DFT results

r2SCAN meta-GGA run on ordered Ta₀.₅Nb₀.₅V₂ (F4̄3m, cubic) finished: elastic constant C11 = 236 GPa, elastic constant C12 = 185 GPa, elastic constant C44 = 21.6 GPa
r2SCAN meta-GGA run on LiCa₂SiN₃ (P2₁/c, monoclinic) finished: elastic constant C11 = 84.8 GPa, elastic constant C12 = 46.8 GPa, elastic constant C13 = 70.1 GPa, elastic constant C22 = 150 GPa, elastic constant C23 = 71.5 GPa, elastic constant C33 = 199 GPa